Simulation summary

We ran r2SCAN on rhombohedral Ba2CaSi2O6 (R-3m) and found that its per-atom electron population of the occupied Ba(5p) states is 5.9, its occupied Ba 5p band center relative to the valence band maximum is -12.49 eV, its per-atom electron population of the occupied Si(3p) states is 1.3, its occupied Si 3p band center relative to the valence band maximum is -4.05 eV, its per-atom electron population of the occupied O(2p) states is 5.2 and its occupied O 2p band center relative to the valence band maximum is -3.09 eV.
When monoclinic Sc2CoSb (P21/m) is calculated with r2SCAN, the per-atom electron population of the occupied Sc(3d) states is 1.9, the scandium 3d band centre (filled states only, Fermi level at zero) is -1.81 eV, the per-atom electron population of the occupied Co(3d) states is 7.9, the cobalt 3d band centre (filled states only, Fermi level at zero) is -1.79 eV, the per-atom electron population of the occupied Sb(5s) states is 1.6 and the antimony 5s band centre (filled states only, Fermi level at zero) is -10.20 eV.
We ran r2SCAN+rVV10 on monoclinic La6AgSe5 (C2/m) and found that its per-atom electron population of the occupied Se(4p) states is 4.4 and its selenium 4p band centre (filled states only, Fermi level at zero) is -4.31 eV.
We ran r2SCAN+rVV10 on orthorhombic BaY2PdSe4 (Cmcm) and found that its per-atom electron population of the occupied Ba(5p) states is 6.0, its occupied Ba 5p band center relative to the valence band maximum is -13.38 eV, its per-atom electron population of the occupied Y(4d) states is 1.9, its per-atom electron population of the occupied Pd(4d) states is 9.4, its occupied Pd 4d band center relative to the valence band maximum is -2.30 eV and its per-atom electron population of the occupied Se(4p) states is 4.9.
We ran r2SCAN+rVV10 on triclinic K4PuO4 (P-1) and found that its per-atom electron population of the occupied O(2p) states is 4.8 and its occupied O 2p band center relative to the valence band maximum is -3.87 eV.
We ran r2SCAN+rVV10 on monoclinic C12H20Cl2PtS2 (P21/c) and found that its per-atom electron population of the occupied Pt(5d) states is 8.7, its occupied Pt 5d band center relative to the valence band maximum is -1.84 eV, its per-atom electron population of the occupied C(2p) states is 3.2, its per-atom electron population of the occupied H(1s) states is 0.7, its occupied H 1s band center relative to the valence band maximum is -5.26 eV and its per-atom electron population of the occupied S(3p) states is 3.9.
When orthorhombic YAg4Ga2 (Cmmm) is calculated with r2SCAN, the per-atom electron population of the occupied Ga(4p) states is 2.6 and the gallium 4p band centre (filled states only, Fermi level at zero) is -2.84 eV.
When tetragonal PrAs (P4/mmm) is calculated with r2SCAN+rVV10, the per-atom electron population of the occupied Pr(5d) states is 2.1, the per-atom electron population of the occupied As(4s) states is 1.6, the arsenic 4s band centre (filled states only, Fermi level at zero) is -10.59 eV, the per-atom electron population of the occupied As(4p) states is 3.7 and the arsenic 4p band centre (filled states only, Fermi level at zero) is -2.59 eV.
We ran r2SCAN on tetragonal La3Ta2N5Se2 (I4/mmm) and found that its per-atom electron population of the occupied La(5d) states is 1.4, its occupied La 5d band center relative to the valence band maximum is -2.93 eV, its per-atom electron population of the occupied La(4f) states is 0.2, its occupied La 4f band center relative to the valence band maximum is -1.75 eV, its per-atom electron population of the occupied Ta(5d) states is 2.6 and its occupied Ta 5d band center relative to the valence band maximum is -4.11 eV.
We ran r2SCAN on Y2Rh5Zn2In (P4/mbm) and found that its per-atom electron population of the occupied Y(4d) states is 2.0, its yttrium 4d band centre (filled states only, Fermi level at zero) is -2.60 eV, its per-atom electron population of the occupied Rh(4d) states is 8.5, its rhodium 4d band centre (filled states only, Fermi level at zero) is -2.02 eV, its per-atom electron population of the occupied Zn(3d) states is 9.9 and its zinc 3d band centre (filled states only, Fermi level at zero) is -7.21 eV.
When tetragonal Yb2Pd2In (P4/mbm) is calculated with r2SCAN, the per-atom electron population of the occupied In(5s) states is 1.0, the indium 5s band centre (filled states only, Fermi level at zero) is -5.73 eV, the per-atom electron population of the occupied In(5p) states is 2.0 and the indium 5p band centre (filled states only, Fermi level at zero) is -2.34 eV.
We ran r2SCAN on orthorhombic BaMg5Sn2 (Immm) and found that its per-atom electron population of the occupied Ba(5p) states is 6.0, its barium 5p band centre (filled states only, Fermi level at zero) is -14.32 eV, its per-atom electron population of the occupied Sn(5s) states is 1.8, its tin 5s band centre (filled states only, Fermi level at zero) is -7.67 eV, its per-atom electron population of the occupied Sn(5p) states is 4.4 and its tin 5p band centre (filled states only, Fermi level at zero) is -2.44 eV.
We ran r2SCAN on monoclinic Ti4AgSi4 (C2/m) and found that its per-atom electron population of the occupied Ti(3d) states is 3.0, its titanium 3d band centre (filled states only, Fermi level at zero) is -1.75 eV, its per-atom electron population of the occupied Ag(4d) states is 9.6, its silver 4d band centre (filled states only, Fermi level at zero) is -6.20 eV, its per-atom electron population of the occupied Si(3p) states is 3.1 and its silicon 3p band centre (filled states only, Fermi level at zero) is -3.82 eV.
We ran r2SCAN on Ti3Ru4Ga (R-3m) and found that its per-atom electron population of the occupied Ti(3d) states is 2.7, its titanium 3d band centre (filled states only, Fermi level at zero) is -2.29 eV, its per-atom electron population of the occupied Ru(4d) states is 7.4, its ruthenium 4d band centre (filled states only, Fermi level at zero) is -2.39 eV, its per-atom electron population of the occupied Ga(4s) states is 1.1 and its gallium 4s band centre (filled states only, Fermi level at zero) is -7.17 eV.
We ran r2SCAN on Ca2Pd4Sn3As (P-4m2) and found that its per-atom electron population of the occupied Pd(4d) states is 9.4, its palladium 4d band centre (filled states only, Fermi level at zero) is -3.40 eV, its per-atom electron population of the occupied Sn(5s) states is 1.5, its tin 5s band centre (filled states only, Fermi level at zero) is -7.64 eV, its per-atom electron population of the occupied Sn(5p) states is 2.9 and its tin 5p band centre (filled states only, Fermi level at zero) is -2.94 eV.
When hexagonal Nb4SnB2P (P-6m2) is calculated with r2SCAN, the per-atom electron population of the occupied B(2p) states is 2.4, the boron 2p band centre (filled states only, Fermi level at zero) is -3.08 eV, the per-atom electron population of the occupied P(3p) states is 3.5 and the phosphorus 3p band centre (filled states only, Fermi level at zero) is -3.91 eV.